Simulation summary

Compound, Space group, Theory, Result
BiInSe2Te, "R3m, no. 160", PBE+D3(BJ), "unit cell volume (hexagonal axes, 15 atoms) 425.2 Å³"
Ba2BiCdO6, "I4/m, no. 87", r²SCAN, unit-cell volume 308.8 Å³; number of formula units Z 2